Simulation summary

ErGd2Pt2Al9 (space group Immm) / PBE+U / unit-cell volume: 531.4 Å³ / number of formula units Z: 2
orthorhombic Cl2GeO (space group No. 33) / HSE06 / unit cell volume (16 atoms): 518.1 Å³